Crystal  Space group  Case  Theory  Remark  Result  measured
BaAgAuGeSe4  C2, #5  -  r²SCAN+rVV10  -  elastic constant (C11) 75.7 GPa; elastic constant (C12) 26.1 GPa; elastic constant (C13) 32.3 GPa; elastic constant (C22) 45.1 GPa; elastic constant (C23) 25.2 GPa; elastic constant (C33) 66.4 GPa  -
Cs4KNiO4  P21/c  temperature: 300  r²SCAN+U  -  share of the heat-carrying phonons' scattering that is by four-phonon collisions at 300 K by the Boltzmann equation in r2SCAN+U 14.0 %; free path beyond which half of the heat is carried at 300 K by the Boltzmann equation in r2SCAN+U 4.6 nm  -
C12H10N2O4SZn  C2/c, #15  (001) surface, terminated by H over C, from the bulk band edges  HSE06 hybrid DFT  -  surface electron affinity 3.17 eV  -
sodium copper antimonide (Na3CuSb3)  C2/m, #12  -  r²SCAN+rVV10  -  field gradient Vzz (Cu) 1.32 ×10²¹ V/m²; field gradient's asymmetry (Cu) 0.99; quadrupole coupling size (Cu) 7.01 MHz; highest NQR line (Cu) 4.04 MHz  -
YRhB4  Pbam  neutral Y vacancy, Y-rich  r2SCAN meta-GGA  -  unrelaxed formation energy 4.99 eV; change of net moment 0.0 μB  -
glassy N18.18O45.45Si36.36  -  Ga replacing Si (Ga(Si)), site-averaged  HSE06 hybrid DFT  this method failed its lab check in oxides; a learned potential made the glass; HSE06 spreads holes too much in silica; often metastable; the carrier often lies away from the defect  transition level above valence band (-1/-2) 5.39 eV; transition level below conduction band (-1/-2) 0.07 eV  -
barium zinc oxide (BaZnO2)  P3_121, #152  -  an optimally tuned hybrid (PBE-based, with a spin-orbit correction)  -  calculated excess of the least direct gap over the band gap, by the optimally tuned hybrid 0.02 eV  -
In3BN2P2  P3m1, #156  -  r2SCAN meta-GGA  -  density of states within about 0.2 eV of the Fermi level 0.086 states/eV per atom  -
NaAlSe2  I4/mcm  -  r2SCAN meta-GGA  -  net magnetic moment 0.00 μB per atom  -
lanthanum gadolinium oxide (La15GdO24)  C2, #5  -  r2SCAN meta-GGA  -  rms displacement at 298 K (O, a) 0.088 Å; rms displacement at 298 K (O, b) 0.088 Å; rms displacement at 298 K (O, c) 0.088 Å  -
Ti (10-10)/GaTe monolayer  -  -  r²SCAN+rVV10  the sheet didn't stay whole  unrelaxed work of separation 4.23 J/m²; spacing 1.56 Å; work function of the contact 3.73 eV; change of vacuum level on adding the sheet 1.08 eV  -
CaLa2Cd3  P4/mmm  on the lattice of CaLa2Zn3  r2SCAN meta-GGA  -  lowest optical phonon at the zone centre (negative if imaginary) 68.79 cm⁻¹  -
strontium molybdenum oxide (SrMoO3)  C2/m, #12  -  r2SCAN meta-GGA  -  lattice constant a 7.928 Å; lattice constant b 7.945 Å; lattice constant c 5.614 Å; density 6.142 g/cm³; mean distance to the nearest neighbour 2.138 Å; β of the conventional cell 134.9 °  SrMoO3 (perovskite, Pm-3m): density = 6.12 g/cm³ (from unit-cell volume)
samarium dysprosium erbium nitride (SmDyEr2N4)  P2/m, #10  -  r²SCAN shifted to the HSE06 gap  -  refractive index at long wavelengths 3.16; electronic permittivity 9.99; refractive index at 589 nm 2.88; birefringence at long wavelengths 0.014; birefringence at 589 nm 0.011; onset of direct absorption at 1 per μm 1.09 eV  -
MgAl2Si6O16  P1, #1  mobile holes (h⁺)  HSE06 + SOC  The holes are so heavy that they may hop rather than move in bands, which the calculation assumes  highest power factor over relaxation time (300 K) 2.8 ×10¹⁰ W/(m K² s); highest power factor over relaxation time (600 K) 2.8 ×10¹⁰ W/(m K² s); highest power factor over relaxation time (900 K) 3.0 ×10¹⁰ W/(m K² s)  -
rock salt LaP  Fm-3m, #225  Ca replacing La (Ca(La)), defect formation energy minimized over growth conditions  r²SCAN+rVV10 with HSE06 band edges  -  formation energy with Fermi level at valence band top (charge 0) 0.77 eV; formation energy with Fermi level at valence band top (charge -1) 0.77 eV  -
Sr2Pt4GaGe3  P-4m2  -  r2SCAN meta-GGA  -  mean Bader charge (Sr) 1.43 e; mean Bader charge (Pt) -1.08 e; mean Bader charge (Ga) 0.52 e; mean Bader charge (Ge) 0.31 e  -
NpHIBr  R3m, #160  -  r²SCAN+rVV10 shifted to the HSE06 gap  -  onset of direct absorption at 1 per μm 3.28 eV; calculated onset above band gap 0.00 eV; onset of direct absorption at 10 per μm 3.32 eV; direct absorption at 589 nm 0.00 per μm; efficiency of an ideal solar cell 0.5 μm thick by direct absorption 2.2 %  -
yttrium zirconium oxide (Y3ZrO6)  R-3, #148  -  r2SCAN meta-GGA  has imaginary modes  most imaginary phonon frequency -224 cm-1  -
calcium hafnium oxide (CaHfO3)  Cmcm, #63  -  r2SCAN meta-GGA  -  energy above hull 32 meV/atom; cohesive energy 7.02 eV/atom; density 6.88 g/cm³; formation energy with spin-orbit coupling -3.620 eV/atom  CaHfO3 (Pnma): formation enthalpy = -425.1 kcal/mol (298 K)
Li6Mn2O5F2  P1  -  r²SCAN+U  -  formation energy -2.33 eV per atom  -
magnesium gold fluoride (MgAu2F8)  P2_1/c, #14  native F interstitial (F(i)), defect formation energy minimized over growth conditions  r²SCAN with HSE06 band edges  -  formation energy with Fermi level in mid gap 1.82 eV  -
CdHg4Se2Te3  I-4m2  (100) surface, 4.5 Å film  HSEsol  -  surface ionization energy 5.68 eV  -
Ti2VO2(PO4)2  P2_1/c, #14  -  r²SCAN+U  -  elastic constant (C11) 242 GPa; elastic constant (C12) 80.2 GPa; elastic constant (C13) 81.9 GPa; elastic constant (C22) 171 GPa; elastic constant (C23) 62.9 GPa; elastic constant (C33) 167 GPa  -
La-Rh-Pd compound La4RhPd3  Pmm2, #25  -  r2SCAN meta-GGA  metallic, and in good metals electrons carry most of the heat  bulk over shear modulus 3.83; longitudinal sound speed 3.49 km/s; transverse sound speed 1.54 km/s; mean sound speed 1.73 km/s; Debye temperature 176 K; minimum lattice thermal conductivity 0.43 W/(m K)  -
Fe-Ni-Ir compound Fe2Ni2Ir  P4_2/mnm, #136  -  r2SCAN meta-GGA  -  density 11.62 g/cm³; energy above competing phases 49 meV/atom; cohesive energy 5.26 eV/atom; states at Fermi level 0.37 per eV per atom  -
lanthanum platinum phosphide (LaPt4P6)  C2/c, #15  -  r2SCAN meta-GGA  -  states at Fermi level with spin-orbit coupling 0.31 per eV per atom; cohesive energy with spin-orbit coupling 5.01 eV/atom  -
K3Cu2MgF9  P4/nbm  -  HSE06 hybrid DFT  -  calculated least direct gap 4.37 eV  -
Hg2NiPoO6  R-3  -  r²SCAN+U  -  largest spin moment within a sphere 1.67 μB  -
potassium cobalt iodide (K2CoI4)  P2_1/m, #11  -  r²SCAN+U+rVV10  -  hole mass (along b) 1.3 m_e; hole mass (at 4° from the normal to the bc plane) 3.5 m_e; hole mass (at 4° from c) 8.4 m_e  -
α-AlF3  R-3c  O on F's site  r²SCAN with HSE06 band edges  -  unpaired electrons (charge +1) 2; unpaired electrons (charge 0) 1; unpaired electrons (charge -1) 0.00  -
sodium cerium tin selenide (Na2CeSnSe4)  P2/m, #10  -  r²SCAN+rVV10  -  mean Bader basin volume (Na) 9.7 Å³; mean Bader basin volume (Ce) 20.5 Å³; mean Bader basin volume (Sn) 21.1 Å³; mean Bader basin volume (Se) 37.0 Å³  -